First-principles data

Within r²SCAN, Pd3Bi (P63/mmc) is found to have an interband part of Im ε(ω) at a photon energy of 3 eV of 12 and an interband part of Im ε(ω) at a photon energy of 5 eV of 6.9.
CaMg9Ag3 (C2/m) was studied in r²SCAN, where its interband part of Im ε(ω) at a photon energy of 0.5 eV equals 148, its interband part of Im ε(ω) at a photon energy of 0.75 eV equals 66, its interband part of Im ε(ω) at a photon energy of 1 eV equals 36, its interband part of Im ε(ω) at a photon energy of 1.25 eV equals 22, its interband part of Im ε(ω) at a photon energy of 1.5 eV equals 16 and its interband part of Im ε(ω) at a photon energy of 2 eV equals 11.
YPt2Ga2 (I4/mmm) was studied in r²SCAN, where its interband part of Im ε(ω) at a photon energy of 0.5 eV equals 62, its interband part of Im ε(ω) at a photon energy of 0.75 eV equals 47, its interband part of Im ε(ω) at a photon energy of 1 eV equals 32, its interband part of Im ε(ω) at a photon energy of 1.25 eV equals 25, its interband part of Im ε(ω) at a photon energy of 1.5 eV equals 16 and its interband part of Im ε(ω) at a photon energy of 2 eV equals 8.2.
Sc2AgAu (P4/mmm) was studied in r²SCAN, where its interband part of Im ε(ω) at a photon energy of 0.5 eV equals 67, its interband part of Im ε(ω) at a photon energy of 0.75 eV equals 21, its interband part of Im ε(ω) at a photon energy of 1 eV equals 8.8, its interband part of Im ε(ω) at a photon energy of 1.25 eV equals 6.1, its interband part of Im ε(ω) at a photon energy of 1.5 eV equals 6.9 and its interband part of Im ε(ω) at a photon energy of 2 eV equals 5.2.
Within r²SCAN, Sc5Pt4Cu (P4/mmm) is found to have an interband part of Im ε(ω) at a photon energy of 0.5 eV of 93, an interband part of Im ε(ω) at a photon energy of 0.75 eV of 36, an interband part of Im ε(ω) at a photon energy of 1 eV of 17, an interband part of Im ε(ω) at a photon energy of 1.25 eV of 13, an interband part of Im ε(ω) at a photon energy of 1.5 eV of 7.8 and an interband part of Im ε(ω) at a photon energy of 2 eV of 5.7.
Within r²SCAN, ZnAs (P-1) is found to have an interband part of Im ε(ω) at a photon energy of 0.5 eV of 11, an interband part of Im ε(ω) at a photon energy of 0.75 eV of 7.5, an interband part of Im ε(ω) at a photon energy of 1 eV of 6.1, an interband part of Im ε(ω) at a photon energy of 1.25 eV of 5.2, an interband part of Im ε(ω) at a photon energy of 1.5 eV of 6.1 and an interband part of Im ε(ω) at a photon energy of 2 eV of 10.
ScHf2Pd2 (P4/mbm) was studied in r²SCAN, where its interband part of Im ε(ω) at a photon energy of 0.5 eV equals 68, its interband part of Im ε(ω) at a photon energy of 0.75 eV equals 46, its interband part of Im ε(ω) at a photon energy of 1 eV equals 48, its interband part of Im ε(ω) at a photon energy of 1.25 eV equals 49, its interband part of Im ε(ω) at a photon energy of 1.5 eV equals 26 and its interband part of Im ε(ω) at a photon energy of 2 eV equals 20.
Within r²SCAN, Ni3CuAl4 (P4/mmm) is found to have an interband part of Im ε(ω) at a photon energy of 0.5 eV of 43, an interband part of Im ε(ω) at a photon energy of 0.75 eV of 13, an interband part of Im ε(ω) at a photon energy of 1 eV of 8.5, an interband part of Im ε(ω) at a photon energy of 1.25 eV of 8.9, an interband part of Im ε(ω) at a photon energy of 1.5 eV of 7.5 and an interband part of Im ε(ω) at a photon energy of 2 eV of 14.